Computed values

Task: estimate the r²SCAN0 result for rubidium aluminum sulfate (RbAl(SO4)2) (P-3m1, #164).
Answer: formation energy per atom -2.1 eV atom⁻¹